{"compound": "LiNaGeSe3", "space_group": "Cmcm, no. 63", "method": "r²SCAN+rVV10", "Bader volume averaged over Na sites [Å³]": 10.2, "Bader volume averaged over Li sites [Å³]": 3.9, "Bader volume averaged over Ge sites [Å³]": 15.2, "Bader volume averaged over Se sites [Å³]": 36.8}
{"compound": "SnZn2SiN4", "space_group": "Pmn2_1, no. 31", "method": "DFT (r2SCAN)", "maximum polar LO phonon wavenumber [cm-1]": 893}